First-principles data

Task: estimate the PBEsol result for Mg4La4Zn3CdIn4 in P-43m.
Answer: cell volume V 385.8 Å³ and number of formula units Z 1

Task: estimate the OFR2 result for GeHNa in P21/m, monoclinic.
Answer: unit-cell volume (Z = 2) 101.5 Å³

Q: What does GFN1-xTB (tight binding) give for S2Se4TiW2 in P3m1, trigonal (remark: doubtful: it relaxed to a cell whose proportions differ from the given one's by over 8%)?
A: The cell volume (9 atoms) is 165.7 Å³ and the volume per atom is 18.41 Å³.

Task: estimate the r²SCAN result for Sc2NSe in R-3m.
Answer: conventional cell volume (hexagonal axes, 12 atoms) 184.7 Å³

Q: What does WC give for BaLaZn2Sb2 in P-3m1?
A: The volume of the unit cell is 165.4 Å³ and the number of atoms in the cell is 6.

Q: What does r²SCAN give for 4H hexagonal perovskite barium rhodate?
A: The unit cell volume (Z = 4) is 275.6 Å³.

Q: What does PBEsol give for Ti3MoPd2 in P-3m1?
A: The conventional cell volume is 181.5 Å³ and the number of atoms in the cell is 12.

Task: estimate the WC result for Mg2Pd3Sc in P4/mmm, tetragonal.
Answer: unit cell volume 97.83 Å³ and number of formula units Z 1

Task: estimate the r²SCAN result for BaSr4Zn5 in P4/mmm.
Answer: cell volume 302.0 Å³ and number of atoms in the cell 10

Task: estimate the r²SCAN result for BaCa2YPd in P4/mmm.
Answer: unit cell volume (5 atoms) 187.8 Å³ and volume per atom 37.56 Å³

Task: estimate the optB88-vdW result for AsCTiW in P-6m2, hexagonal.
Answer: unit-cell volume (8 atoms) 108.4 Å³

Task: estimate the r²SCAN result for Ra2LuReO6 in Fm-3m.
Answer: unit-cell volume (Z = 4) 592.8 Å³ and volume per atom 14.82 Å³

Q: What does LDA give for Mg2NiO3 in Immm, orthorhombic?
A: The conventional cell volume (12 atoms) is 107.3 Å³.

Task: estimate the PET-OMAD-S+D3(BJ) (machine-learned potential) result for K4Sb2Zn in R-3m, rhombohedral.
Answer: unit cell volume (hexagonal axes, Z = 3) 807.5 Å³ and volume per atom 38.45 Å³

Q: What does r2SCAN+U give for VBr3 in P-1?
A: The volume of the conventional unit cell is 235.4 Å³, the number of atoms in the cell is 8 and the volume per atom is 29.42 Å³.

Q: What does HSE06 give for C5Si4Ti in Imm2, orthorhombic?
A: The unit cell volume (Z = 2) is 216.2 Å³ and the volume per atom is 10.81 Å³.

Task: estimate the PBEsol result for Al2As4B4PSb in Cm, monoclinic.
Answer: cell volume V (Z = 2) 399.9 Å³

Q: What does r2SCAN+D3(BJ) give for In2O11Si4 in P-1, triclinic?
A: The unit cell volume is 248.7 Å³, the number of formula units Z is 1 and the volume per atom is 14.63 Å³.

Task: estimate the r²SCAN result for CdPPbSb in I212121, orthorhombic.
Answer: unit cell volume (Z = 4) 504.4 Å³ and volume per atom 31.52 Å³

Q: What does rev-vdW-DF2 give for Hf2Se6Zr in P-31m, trigonal?
A: The unit cell volume is 224.4 Å³ and the number of formula units Z is 1.

Task: estimate the r²SCAN result for CaAu2O6 in P42/mnm.
Answer: cell volume V (18 atoms) 222.5 Å³

Q: What does r2SCAN+U give for Fe8O27Sr12 in P-1, triclinic?
A: The unit cell volume is 602.5 Å³ and the number of formula units Z is 1.

Task: estimate the r²SCAN result for Pt2AuIn in P4/mmm.
Answer: volume of the unit cell 67.01 Å³ and number of formula units Z 1

Task: estimate the r2SCAN+D3(BJ)-ATM result for AgBr2Cs in P4/nmm, tetragonal.
Answer: unit cell volume 281.9 Å³ and number of atoms in the cell 8

Task: estimate the MEAM (force field) result for CoPd3 in R-3m, rhombohedral.
Answer: cell volume V (hexagonal axes) 167.2 Å³ and number of atoms in the cell 12

Task: estimate the BLYP result for Ni3O6Se in R3, rhombohedral (remark: not the ground state).
Answer: unit cell volume (hexagonal axes) 313.9 Å³ and number of formula units Z 3

Q: What does HSE06+D3 give for Ag2CdGeTe2Se2 in C2?
A: The conventional cell volume is 444.0 Å³, the number of formula units Z is 2 and the volume per atom is 27.75 Å³.

Q: What does SG4 give for AgCu4In4Pt3 in P3m1, trigonal?
A: The unit cell volume (Z = 1) is 189.4 Å³.

Q: What does r2SCAN+rVV10 give for Cl3K2Na in P-3m1, trigonal?
A: The unit cell volume is 163.2 Å³ and the number of formula units Z is 1.

Task: estimate the r2SCAN+U result for CoCr4MnO8 in F-43m, cubic.
Answer: unit-cell volume 593.0 Å³ and number of atoms in the cell 56

Q: What does r2SCAN+rVV10 give for HgTe4Zn3 in Pmc21, orthorhombic?
A: The unit-cell volume (16 atoms) is 474.4 Å³ and the volume per atom is 29.65 Å³.

Q: What does BEEF-vdW give for GaMgYZn in F-43m, cubic?
A: The conventional cell volume is 329.7 Å³, the number of formula units Z is 4 and the volume per atom is 20.60 Å³.